DFT results

DFT-HSE06 predicts that Pt2Si(001)/Si(001) interface with Al substituted for Si (1.69×10¹⁴ per cm²) (remark: the contact is strongly strained; an idealized interface; the same calculation in r2SCAN failed its lab check) has an E(Si site, interior of Si) − E(main interface site) of 1.48 eV, a solute energy relative to the main interface site (Si site, third atomic layer on the Si side) of 0.94 eV, an energy on the Si site in the first atomic layer of Pt2Si relative to the main interface site of 0.00 eV and a relative energy (Si site in bulk-like Pt2Si vs. main interface site) of -0.01 eV.